We ran r2SCAN+rVV10 with HSE06 band edges on lithium on the calcium site in As1 Bi2 Ca6 P1 in P21/c (4e site at (0.14, 0.04, 0.25), most favorable growth conditions for the defect) (remark: further charges may be stable) and found that its defect formation energy E^f for a mid-gap Fermi level is 0.87 eV.
We ran r2SCAN shifted to the HSE06 gap+SOC on Br8 Pb3 Sn1 in R-3m and found that its calculated onset energy in excess of the band gap Eg is 0.44 eV, its direct absorption onset at α = 10 μm⁻¹ is 3.61 eV, its absorption coefficient at 589 nm from direct transitions is 0.00 per μm and its η_max of an ideal 0.5 μm thick solar cell (direct transitions only) is 7.3 %.
We ran DFT-r2SCAN on Al1 Pd1 Sm1 in Pnma and found that its G-modulus is 32 GPa and its Young's modulus is 85 GPa.
When amorphous silicon lanthanum zirconium oxide (La/(Si+La+Zr) = 0.31, Zr/(Si+La+Zr) = 0.3) is calculated with DFT-r2SCAN (remark: a learned potential made the glass), the static dielectric constant is 15.253.
We ran DFT-HSE06 on Pu4 S10 U1 in I4/m and found that its calculated band gap is 1.04 eV.
We ran PET-OMat-S (machine-learned potential) on As2 Ga2 In1 N1 in Cm and found that its Voigt–Reuss–Hill shear modulus is 37.85 GPa, its E_VRH is 96.44 GPa, its Voigt-Reuss-Hill Poisson ratio ν_VRH is 0.274, its estimated Vickers hardness (empirical correlation) is 5.715 GPa, its polycrystalline P-wave velocity is 4.656 km/s and its polycrystalline transverse sound velocity is 2.597 km/s.
When SrZnO2 in Pnma is calculated with DFT-r2SCAN, the effective hole mass parallel to a is 0.84 m_e, the hole mass along the b-axis is 7.0 m_e and the hole effective mass along the c axis is 44 m_e.
We ran r2SCAN+rVV10 on K2HgO2 (001) deposited on tetragonal PbTiO3 (210) and found that its shortest interatomic distance across the interface is 1.95 Å and its interface dipole Δ is -3.55 eV.
When As1 Se3 Si1 in R-3 is calculated with r2SCAN and r2SCAN+rVV10, the ε∞ is 8.34, the ε_ionic is 5.57, the RI is 2.89, the optical anisotropy Δn is 0.706, the reflectance in the transparent region below the gap is 0.236 and the electronic polarisability is 21.9 Å³ per formula unit.
When alpha-gallium oxide in R-3c is calculated with DFT-r2SCAN, the r.m.s. amplitude of thermal vibration of Ga along the c-axis at T = 298 K is 0.063 Å, the u_rms of Ga perpendicular to c at 298 K is 0.058 Å, the r.m.s. amplitude of thermal vibration of O along the c-axis at T = 298 K is 0.069 Å and the u_rms of O perpendicular to c at 298 K is 0.063 Å.
We ran DFT-r2SCAN on SrAl2P2 in P63/mmc and found that its lattice constant a is 3.900 Å, its lattice constant c is 17.29 Å, its crystallographic density Dx is 2.969 g/cm3 and its ⟨dNN⟩ is 2.570 Å.
We ran r2SCAN+rVV10 with HSE06 band edges on MgCl2 (0001)/PtS (110), coincidence cell 2 and found that its valence-band edge of MgCl2 above that of PtS is -2.87 eV and its conduction-band edge of MgCl2 above that of PtS is 2.56 eV.
When hexagonal barium vanadium sulfide in P63/mmc is calculated with r2SCAN+SOC, the V orbital moment for magnetization along the c axis is -0.031 μ_B, the S orbital moment for magnetization along the c axis is 0.002 μ_B, the μ_orb of V (spins ∥ a) is -0.017 μ_B and the μ_orb of S (spins ∥ a) is 0.001 μ_B.
We ran DFT-r2SCAN on B24 K1 N6 Sb6 Sc21 in P-62m and found that its crystallographic density Dx is 4.31 g/cm3, its ΔE vs. competing phases is 66 meV per atom, its cohesive energy per atom is 5.88 eV/atom and its DOS at the Fermi level is 0.24 per eV per atom.
When Ag1 In1 Mg2 S4 in Cm is calculated with DFT-r2SCAN, the refractive index n for polarisation along θ = 60° from z, φ = 0° from x is 2.216, the refractive index nb (E ∥ b) is 2.233 and the refractive index n for polarisation along θ = 30° from z, φ = 180° from x is 2.235.
We ran mBJ on In1 O3 Sc1 in Imma and found that its calculated band gap is 3.26 eV.